GaTe in P6_3/mmc, temperature: 300, grain: 50 by Boltzmann equation in PET-MAD, on a structure that the potential relaxed and DFT didn't -> orientationally averaged lattice thermal conductivity κ_lat with grain-boundary scattering (d = 50 nm, T = 300 K, ML potential, BTE) 4.35 W/mK